Computed values

| formula | symmetry | method | result |
|---|---|---|---|
| orthorhombic Cu2Y2Mg3 | Cmmm | DFT-LDA | cell volume V 293.1 Å³; number of formula units Z 2 |
| tetragonal Ir3MoHf4 | I4/mmm | DFT (PBEsol) | unit-cell volume (Z = 2) 273.1 Å³ |
| orthorhombic MoTiTa2S8 | Pmm2 | rev-vdW-DF2 | cell volume V (12 atoms) 226.9 Å³ |
| tetragonal MoO2Se | P4/mmm | PBEsol+U | volume of the unit cell (Z = 1) 71.01 Å³; volume per atom 17.75 Å³ |